DFT results

formula; symmetry; system; theory; remark; result
half-Heusler BiRhHf; -; cell parameters taken from HfRhSb; DFT-r2SCAN; -; "lowest zone-centre optic mode frequency (negative when imaginary) 149.8 cm-1; birefringence n∥ − n⊥ relative to the optic axis 0.000"
PdV5; P4/mmm, no. 123; -; AM05; -; near-Fermi-level density of states (DOS, window half-width ≈ 0.4 eV) 1.181 states/eV per atom
AgCuTi4; P4/mmm, no. 123; -; DFT-PBEsol; -; intrinsic resistivity at 300 K 37.4 uOhm cm
Fe2O9S2; C2/m, no. 12; (110) face, terminated by half a layer of O, with O, S, half a layer of O and Fe beneath; r2SCAN+U; -; surface relaxation Δz of the outer O atoms (relative to the slab center, outward positive) 0.07 angstrom
RaAsF; Cmcm, no. 63; -; r2SCAN+rVV10; -; "As 4s orbital occupancy per atom 1.8; band center ε_4s − EF of occupied As states -10.47 eV; As 4p orbital occupancy per atom 3.8; band center ε_4p − EF of occupied As states -2.38 eV; F 2p orbital occupancy per atom 5.8; band center ε_2p − EF of occupied F states -5.49 eV"
Ca2GeSiN4; Pc, no. 7; -; DFT-r2SCAN; -; magnetization M 0.00 μB per atom
Nd2Br3; C2/m, no. 12; -; r2SCAN+rVV10 shifted to the HSE06 gap; 4f levels left out; "computed energy difference ΔE (absorption onset minus band gap) 0.19 eV; photon energy hν at the 10 per micron onset of direct absorption 1.34 eV; absorption coefficient at 589 nm from direct transitions 29 per μm; ideal solar cell efficiency for a 0.5 μm thick absorber with direct absorption only 24.6 %"
Sc2MgZn; P4/mmm; -; DFT-r2SCAN; -; "Sc 3d orbital occupancy per atom 2.1; band center ε_3d − EF of occupied Sc states -1.27 eV; Zn 3d orbital occupancy per atom 9.9; band center ε_3d − EF of occupied Zn states -7.23 eV"
P-3m1 PtTe2(0001) on C2/c SrSiO3(11-1); -; -; r2SCAN+rVV10; -; "shortest interatomic distance across the interface 2.54 angstrom; interface dipole 0.155 eV"
NaICl6; R-3, no. 148; -; DFT-HSE06; doubtful; orientationally averaged effective hole mass (harmonic average) 7.372 m₀
Mg6SSe2Te3; Pm; -; DFT-r2SCAN; without LO-TO splitting; highest Γ-point phonon frequency 330 cm-1
Sn4Al3AgBa2; P-4m2, no. 115; -; DFT-r2SCAN; -; "CIELAB lightness L* 80; CIELAB red-green coordinate a* 0.00; b* coordinate in CIELAB colour space -1; C* (CIELAB color) 1"
Tl2Ti2O7; Pnma; -; DFT-r2SCAN; -; E_f -2.12 eV per atom
Zn3Ga; P21/m; -; DFT-r2SCAN; -; "ħω_p (intraband, unscreened) 9.06 eV; lowest principal unscreened plasma frequency 6.55 eV; lowest plasmon frequency 12.64 eV; localised surface plasmon Q factor (−ε1/ε2) for 633 nm light 0.47; solar absorptance of an opaque sample 21 %; T_lum (film thickness 10 nm) 10 %"
Se2S; P1; -; r2SCAN with spin–orbit coupling; The undoped crystal's own electrons and holes change the coefficient by 10 μV/K or more up to 10¹⁸ per cm³ at 900 K, and the second set's often at heavier doping and lower temperature too. Those values hang on the gap, and on giving electrons and holes the same relaxation time. r2SCAN usually makes a gap too narrow. HSE06 gives these bands a gap of 1.95 eV; undoped Seebeck coefficient at 900 K -555 μV K⁻¹
CrInO4Cl; C2/m, no. 12; -; DFT-r2SCAN; -; "conduction-band effective mass along b 1.7 m₀; effective mass of electrons at an angle of 3° to the crystallographic c axis 3.0 m₀; me* (3° from a*) 6.2 m₀"
Al(SO4)F; C2/c; at 300 K; DFT-r2SCAN; -; "cutoff frequency for 50% of the phonon heat transport 119 cm-1; cutoff frequency for 90% of the phonon heat transport 380 cm-1"
UKBr6; Cc, no. 9; -; r2SCAN+rVV10; -; "EFG tensor eigenvalue Vzz for K 0.67 ×10²¹ V/m²; K-site field-gradient asymmetry parameter 0.28; modulus of the potassium nuclear quadrupole coupling e²Qq/h 0.970 MHz; highest pure quadrupole resonance frequency of potassium 0.491 MHz"
GaPdF5; Immm, no. 71; -; DFT-r2SCAN; -; "average Bader charge of Pd 1.40 e; average Bader charge of Ga 2.24 e; average Bader charge of F -0.73 e"
Au2HfIn; Fm-3m; -; DFT-r2SCAN; -; "ε2 at 3 eV excluding the intraband (Drude) term 13; ε2 at 5 eV excluding the intraband (Drude) term 8.5"
CsInReO4Br3; P1; -; DFT-HSE06; -; magnetization M 0.00 μB per atom
Ca2La4Ti5O18; R-3m; -; DFT-r2SCAN; has imaginary modes; "frequency of the most unstable phonon mode -192 cm-1; maximum phonon frequency 873 cm-1"
Mn2CaAs2; I4/mmm, no. 139; -; DFT-r2SCAN; -; largest spin magnetic moment in an atom-centered sphere 3.81 Bohr magnetons
ZrYSb2; R-3m, no. 166; -; r2SCAN+rVV10; -; bulk modulus B0 82 GPa